According to r²SCAN, MgSO4 (Pnma) has a conventional cell volume (24 atoms) of 271.0 Å³ and a volume per atom of 11.29 Å³.

At the HSE level, ScInN2 (Pmc2_1, no. 26) shows a conventional cell volume of 118.7 Å³ and a number of formula units Z of 2.

According to SevenNet-l3i5 (machine-learned potential), CSi5 (P3m1, no. 156) has a conventional cell volume of 100.4 Å³ and a number of formula units Z of 1.

At the PET-OMAD-S+D3(BJ) (machine-learned potential) level, Ga2SeS (P-6m2, no. 187) shows a conventional cell volume of 172.7 Å³, a number of formula units Z of 2 and a volume per atom of 21.58 Å³.

At the r²SCAN level, InGa3Sb4 (Amm2) shows a conventional cell volume of 486.9 Å³ and a number of formula units Z of 2.

According to r²SCAN, Ti2NbN3 (I4/mmm) has a conventional cell volume of 119.7 Å³, a number of formula units Z of 2 and a volume per atom of 9.973 Å³.

According to r2SCAN+rVV10, CuCdSnGeSiAs5 (P1) has a conventional cell volume of 235.4 Å³ and a number of formula units Z of 1.

According to r²SCAN, Pt2CuAl (P4/mmm, no. 123) has a conventional cell volume (Z = 1) of 55.06 Å³ and a volume per atom of 13.76 Å³.